Calculated properties

Compound, Space group, Method, Result
S6 Ta1 Te2 W3, "P6̄m2, #187", PBE+D3(BJ), unit-cell volume 230.4 Å³; number of atoms in the cell 12; volume per atom 19.20 Å³
Al1 Cl6 Lu1, "C2, #5", r2SCAN+D3(BJ), volume of the conventional unit cell (Z = 2) 402.1 Å³
Hf1 O6 Sc2 Sr1, "P4/mmm, #123", DFT-r2SCAN, cell volume 125.8 Å³; number of atoms in the cell 10; volume per atom 12.58 Å³
C14 MgIr₂, -, DFT-r2SCAN, unit cell volume (12 atoms) 193.6 Å³
Cu1 Li7, "Fmmm, #69", DFT-r2SCAN, volume of the conventional unit cell 561.9 Å³; number of formula units Z 4; volume per atom 17.56 Å³
Co3 O8 Ti2, "Imm2, #44", r2SCAN+rVV10, cell volume 269.6 Å³; number of formula units Z 2
Sb2 Si1 Te5, "R3̄m, #166", r2SCAN+rVV10, unit cell volume (hexagonal axes) 726.7 Å³; number of formula units Z 3; volume per atom 30.28 Å³
Cd1 I4 In1 Li1, "Pnma, #62", DFT-r2SCAN, volume of the unit cell (Z = 4) 989.2 Å³; volume per atom 35.33 Å³
Na1 S3 Zr2, "P3̄m1, #164", DFT-r2SCAN, unit cell volume 115.7 Å³; number of atoms in the cell 6
Pr2SiO4Te, P21/c, DFT-r2SCAN, unit cell volume 568.0 Å³; number of formula units Z 4
Ge1 Mn1 Na2 O4, "Pc, #7", r2SCAN+U, conventional cell volume (16 atoms) 221.8 Å³; volume per atom 13.86 Å³
Mo1 N8 Sc3 Ti4, "R3̄m, #166", DFT-r2SCAN, unit cell volume (hexagonal axes) 486.2 Å³; number of atoms in the cell 48
N3 Ta2 Zr1, "P3̄m1, #164", optB88-vdW, unit cell volume 66.94 Å³; number of atoms in the cell 6
Ga8 La3 Mg3, "Immm, #71", DFT-r2SCAN, unit cell volume (28 atoms) 599.8 Å³
S3 Sb2 Sc2 Se3, "Pm, #6", r2SCAN+D3(BJ), conventional cell volume 247.5 Å³; number of formula units Z 1
CdMn3Te4, R3m, DFT-PBE, volume of the unit cell (hexagonal axes) 799.4 Å³; number of formula units Z 3